Task: estimate the r²SCAN result for Zr4CrZn3 (P4/mmm).
Answer: unit cell volume 144.3 Å³ and number of atoms in the cell 8